Computed values

1. orthorhombic MoTiTa2Si4 (Pmm2, #25): SevenNet-l3i5 (machine-learned potential) conventional cell volume (Z = 1) 124.8 Å³
2. rhombohedral GaIr3Y2 (R-3m, #166): DFT (PBEsol) conventional cell volume (hexagonal axes) 315.2 Å³, number of atoms in the cell 18
3. orthorhombic Zr2BaSrO6 (Amm2, #38): DFT (PBE) conventional cell volume (20 atoms) 296.9 Å³
4. tetragonal ordered ZnS0.2Se0.8 (I-4m2, #119): DFT (r2SCAN) conventional cell volume (20 atoms) 441.4 Å³
5. KScTe2 (R-3m): DFT (PBEsol) conventional cell volume (hexagonal axes) 375.5 Å³, number of atoms in the cell 12, volume per atom 31.29 Å³
6. BaIrO3 (Pm-3m): r²SCAN+D4 conventional cell volume (5 atoms) 64.85 Å³, volume per atom 12.97 Å³
7. CaZrO3 (P4mm): DFT (PBEsol) conventional cell volume (Z = 1) 70.15 Å³, volume per atom 14.03 Å³
8. monoclinic RuFe2CrNb2 (C2/m, #12): DFT (PBEsol) conventional cell volume 159.8 Å³, number of formula units Z 2
9. tetragonal TaLaNaKO5 (P4/nmm, #129): DFT (r2SCAN) conventional cell volume (Z = 2) 278.5 Å³
10. hexagonal AlZnV4C2 (P-6m2, #187): CHGNet 0.3.0 (machine-learned potential) conventional cell volume 96.62 Å³, number of atoms in the cell 8
11. tetragonal AlFeBi2O6 (P4/mmm, #123): PET-OMat-S (machine-learned potential) conventional cell volume 111.0 Å³, number of atoms in the cell 10
12. orthorhombic AuAgF7 (Pnma, #62): DFT (r2SCAN) conventional cell volume (Z = 4) 558.0 Å³, volume per atom 15.50 Å³